{"compound": "SnCl3Br", "space_group": "#31", "system": "at 0.5 GPa", "method": "TASK", "calculated Eg^dir [eV]": 4.420}
{"compound": "InSbO3", "space_group": "#160", "system": "at 4.5 GPa", "method": "LDA", "calculated energy gap [eV]": 3.00}
{"compound": "Y5Rh2Ag", "space_group": "#140", "method": "r2SCAN", "intensity reflection coefficient at 450 nm [%]": 49, "intensity reflection coefficient at 550 nm [%]": 53, "intensity reflection coefficient at 633 nm [%]": 56, "intensity reflection coefficient at 650 nm [%]": 56}
{"compound": "HfTaC2", "space_group": "Fd-3m", "method": "r2SCAN", "B0 [GPa]": 294}
{"compound": "sodium germanide", "space_group": "#14", "method": "HSE06", "calculated Eg (direct) [eV]": 1.24, "calculated band gap in the presence of spin-orbit coupling [eV]": 1.24}
{"compound": "LaPd2ZnAl", "space_group": "#119", "method": "r2SCAN", "B0 [GPa]": 99}
{"compound": "strontium yttrium oxide", "space_group": "#227", "system": "Va_Sr center", "method": "r2SCAN with HSE06 band edges", "zero-phonon transition energy for electron capture by the q = -1 defect [eV]": 3.48, "lattice reorganization energy λ (e⁻ capture, initial q = -1) [eV]": 1.22, "mean phonon energy ħω for electron capture at q = -1 [meV]": 48, "S (Huang–Rhys, lower bound) for e⁻ capture at q = -1": 25.4, "classical barrier for nonradiative electron capture in the -1 charge state [eV]": 1.04, "emission maximum assuming radiative electron capture by a center of charge -1 [eV]": 2.26}
{"compound": "holmium nickelate perovskite", "space_group": "#14", "method": "r2SCAN+U", "B0 [GPa]": 198}
{"compound": "NaCl-type sodium hydride", "method": "r2SCAN+rVV10", "remark": "or more", "minimum CB to CB+1 separation ΔE_min around the CBM [eV]": 5.00, "splitting between the lowest and next conduction bands at the conduction band minimum [eV]": 5.00, "smallest energy separation to the next band among states near the valence band maximum [eV]": 3.00, "energy separation to the next band at the valence band maximum [eV]": 3.00}
{"compound": "RbAgCuBr6", "space_group": "#8", "method": "r2SCAN+rVV10", "E_hull [meV/atom]": 43, "cohesive energy [eV per atom]": 2.57, "mass per unit volume [g cm⁻³]": 4.65}
{"compound": "Mg3IrPt2", "space_group": "#123", "method": "r2SCAN", "B0 [GPa]": 143}
{"compound": "AuInTe2", "space_group": "#60", "method": "HSE06", "calculated Eg (direct) [eV]": 1.71, "calculated band gap in the presence of spin-orbit coupling [eV]": 1.55, "calculated smallest direct gap including spin–orbit coupling (SOC) [eV]": 1.55}